Simulation summary

Task: estimate the OFR2 result for AuAg4In in P3m1.
Answer: unit-cell volume 106.9 Å³, number of atoms in the cell 6 and volume per atom 17.82 Å³

Task: estimate the r²SCAN result for In2SbAs in P-4m2.
Answer: cell volume V 127.1 Å³ and number of formula units Z 1

Task: estimate the r²SCAN+rVV10 result for VBaKO$_4$ in Pnma.
Answer: unit cell volume (Z = 4) 465.9 Å³

Task: estimate the r²SCAN result for V$_2$Al$_2$Rb$_2$O$_9$ in P$\bar{1}$.
Answer: volume of the unit cell 251.0 Å³, number of formula units Z 1 and volume per atom 16.73 Å³

Q: What does PBE give for CdGe2SiS5 in Cm?
A: The cell volume (Z = 2) is 374.7 Å³.

Q: What does r²SCAN give for Ba2LiAuAs2 in P-6m2?
A: The cell volume V is 164.3 Å³, the number of formula units Z is 1 and the volume per atom is 27.39 Å³.

Q: What does SCAN+rVV10 give for Sn$_2$RbCsO$_3$ in R$\bar{3}$m?
A: The unit cell volume (hexagonal axes, Z = 3) is 510.7 Å³.

Q: What does r²SCAN give for SnHgAg$_2$STe$_3$ in Cm?
A: The unit-cell volume is 501.3 Å³ and the number of formula units Z is 2.